Ca₂MgH₆ in P-3m1 was studied in PBEsol, where its conventional cell volume equals 90.63 Å³ and its number of atoms in the cell equals 9. Within MEAM (force field), Pt₇Cu in Fm-3m is found to have a volume of the conventional unit cell (Z = 4) of 471.3 Å³.